Computed values

* CoRuAl2 (P4/mmm, #123): r2SCAN meta-GGA energy of formation -0.61 eV/atom
* Mg4ZnHgO6 (C2/m, #12): MACE-MPA-0 (machine-learned potential) volume 10.7 Å³/atom
* PdPt5Ag2 (Immm, #71), uniaxial strain ∥ [001]: +0.8%: DFT (PBEsol) lowest optical phonon at the zone centre (negative if imaginary) 77.12 cm⁻¹
* BiIn2CrO6 (R3, #146): r2SCAN+U elastic constant (C11) 273 GPa, elastic constant (C12) 150 GPa, elastic constant (C13) 122 GPa, elastic constant (C33) 199 GPa, elastic constant (C44) 64.7 GPa, elastic constant (C14) 4.9 GPa
* SrMgGa (C2/m, #12): r2SCAN meta-GGA volume 27.9 Å³/atom
* YCu2Au4Al (R-3m, #166): r2SCAN meta-GGA electrons per atom (filled shells, Y 4d) 2.1, band centre from the Fermi level (filled shells, Y 4d) -2.74 eV, electrons per atom (filled shells, Cu 3d) 9.8, band centre from the Fermi level (filled shells, Cu 3d) -2.57 eV, electrons per atom (filled shells, Au 5d) 9.6, band centre from the Fermi level (filled shells, Au 5d) -5.22 eV
* Na4FePtO6 (C2, #5), at 300 kelvin: r2SCAN+U frequency below which heat is carried in 100 nm grains (50%) 87 cm-1, frequency below which heat is carried in 100 nm grains (90%) 226 cm-1
* NbRu (101) deposited on RbLaSe2 (10-14): r2SCAN+rVV10 (remark: this method failed a lab check: work of separation) work of separation 1.52 J/m²
* In2SiS3 (P-1, #2): r2SCAN+rVV10 (remark: without LO-TO splitting) top optical phonon 571 cm-1
* Pm-3n Cr3Si(100) on I4/mmm VNi3(001): r2SCAN+rVV10 work of separation 4.95 J/m², shortest distance across 2.23 Å, contact potential 0.01 eV
* AuCrS2 (R-3m, #166), at 300 kelvin: r2SCAN meta-GGA lattice thermal conductivity within one 100 nm grain (a) 12 W/(m K), lattice thermal conductivity within one 100 nm grain (b) 12 W/(m K), lattice thermal conductivity within one 100 nm grain (c) 10 W/(m K)
* MgPtAl (P-62m): r2SCAN meta-GGA states at Fermi level with spin-orbit coupling 0.31 per eV per atom, cohesive energy with spin-orbit coupling 4.35 eV/atom
* La3GaI3 (I4132): r2SCAN+rVV10 bulk modulus 32 GPa
* BaSr3Pd (P-1): r2SCAN+rVV10 field gradient Vzz (Ba) -3.71 ×10²¹ V/m², field gradient's asymmetry (Ba) 0.46, quadrupole coupling size (Ba) 21.2 MHz, highest NQR line (Ba) 11.0 MHz
* CuIrS2 (R-3m, #166): r2SCAN meta-GGA gap slope with pressure 2.6 meV/GPa, calculated gap slope with log volume -0.31 eV, calculated least direct gap slope with log volume 0.46 eV, hydrostatic bulk modulus 118 GPa
* CdP2 (Pna21): r2SCAN meta-GGA distance to the next valence band 0.15 eV
* LaErSc2O6 (Pmc2_1, #26): r2SCAN meta-GGA (remark: 4f levels left out) calculated least direct gap 4.77 eV
* Rb2Np2PuTe6 (C2/m, #12): r2SCAN+rVV10 sizes of spin moments (with spin-orbit coupling, Np) 3.48 μB, sizes of spin moments (with spin-orbit coupling, Pu) 4.71 μB, net spin moment (with spin-orbit coupling) 11.65 μB per formula unit
* PbZnS2 (Pmn21): optPBE-vdW (remark: without LO-TO splitting) top optical phonon 316 cm-1
* C6H16N2O7P2Zn (P-1, #2): r2SCAN+rVV10 shifted to the HSE06 gap onset of direct absorption at 1 per μm 7.18 eV, calculated onset above band gap 0.35 eV, onset of direct absorption at 10 per μm 7.78 eV, direct absorption at 589 nm 0.00 per μm, efficiency of an ideal solar cell 0.5 μm thick by direct absorption 0.0 %
* Y3Co(001) surface (Pnma, #62), 12.3 Å thick film: MACE-MPA-0 (machine-learned potential) surface energy 0.95 J/m2
* AlCo on amorphous ZrO2: r2SCAN meta-GGA (remark: a learned potential made the glass) work function of the parted electrode 4.18 eV, unrelaxed work of separation 2.41 J/m²
* Sr6ZrSe8 (Fm-3m, #225): HSE06 hybrid DFT calculated smallest direct gap 2.776 eV
* Pb2SnZnTe4 (P4/mmm): TPSS density of states within about 0.2 eV of the Fermi level 0.205 states/eV per atom
* Tl3Sc2CrS6 (C2/m, #12): r2SCAN shifted to the HSE06 gap calculated onset above band gap 0.87 eV, onset of direct absorption at 10 per μm 2.69 eV, direct absorption at 589 nm 3.3 per μm, efficiency of an ideal solar cell 0.5 μm thick by direct absorption 15.8 %
* Ba4Ir3O10 (P2_1/c, #14): r2SCAN meta-GGA permittivity at 633 nm (ε1) 3.4, permittivity at 633 nm (ε2) 0.45
* MnFe3Co4(100) surface (Im-3m, #229): r2SCAN meta-GGA surface energy 2.91 J/m2
* MnAs2O4 (P4_2/mbc, #135), at 600 kelvin: r2SCAN+U cubic forces at classical thermal displacements percent of harmonic 23, four phonon percent of heat carrying phonons scattering 28, tunnelling percent of conductivity 27
* Y2Ni2Sn3 (Cmcm): r2SCAN meta-GGA permittivity at 633 nm (ε1) 2.1, permittivity at 633 nm (ε2) 18
* ScZn5 (F-43m, #216): PET-OMat-S (machine-learned potential) lowest optical phonon at the zone centre (negative if imaginary) 71.62 cm⁻¹
* wurtzite GaN, vacancy–Fe complex (V_Ga–Fe_Ga): HSE06 hybrid DFT transition level above valence band (+1/0) 0.72 eV, transition level below conduction band (+1/0) 2.48 eV, transition level above valence band (0/-1) 1.43 eV, transition level below conduction band (0/-1) 1.76 eV, transition level above valence band (-1/-2) 1.83 eV, transition level below conduction band (-1/-2) 1.37 eV
* chalcopyrite CdGeAs2 (I-42d): DFT (PBEsol) shear modulus (Hill average) 28.99 GPa, Young's modulus (Hill average) 75.19 GPa, elastic constant C11 90.09 GPa, elastic constant C12 48.49 GPa, elastic constant C13 49.31 GPa, elastic constant C33 81.73 GPa; vs experiment: shear modulus 28 GPa, Young's modulus 76.2 GPa, C11 94.5 GPa (tetragonal, single crystal, 298 K), C12 59.6 GPa (tetragonal, single crystal, 298 K), C13 59.7 GPa (tetragonal, single crystal, 298 K), C33 83.4 GPa (chalcopyrite, single crystal, 290 K, ultrasonic wave velocity)